{"formula": "GdVO4", "sg": "#125", "case": "-2% strain applied along the [110] axis", "xc": "MACE-MPA-0+D3(BJ) (machine-learned potential)", "lowest optical phonon frequency at Γ (imaginary shown as negative) [cm^-1]": 67.27}